Calculated properties

DFT (r2SCAN) predicts that the filled beta-Mn-type Mo3Pd2N (111) surface (terminated by Mo3N over Pd and, on the other side, terminated by Pd over 3 Pd) has a mean surface energy of 2.56 J/m² and a mean tensile surface stress averaged over directions of 2.1 N/m.
r2SCAN+rVV10 predicts that the (110) surface of In4As3P (space group P-43m) (ending in In2AsP over In2As2 and, on the other side, ending in In2As2 over In2AsP) has a mean surface energy of 0.72 J/m² and a mean tensile surface stress averaged over directions of 0.5 N/m.
DFT (r2SCAN) predicts that the (10-14) surface of natrotantite (Na2Ta4O11) (terminated by 2 O over Ta2O and, on the other side, terminated by O over Na) has a mean surface energy of 1.19 J/m² and a mean tensile surface stress averaged over directions of 1.7 N/m.
DFT (r2SCAN) predicts that the Sc5ZrZn4 (100) surface (space group #123) (terminated by 5 Sc over ZrZn4 and, on the other side, terminated by ZrZn4 over 5 Sc) has a mean surface energy of 1.58 J/m² and a mean tensile surface stress averaged over directions of 1.6 N/m.